DFT results

- orthorhombic Ga₂AlF₇ in Cmcm, no. 63, (0 0 1)-oriented surface: band alignment in G0W0 (on r2SCAN's bands) E_vac − E_VBM at the G0W0 level 9.57 eV, depth of the G0W0 conduction band minimum below the vacuum level at the most stable surface 2.63 eV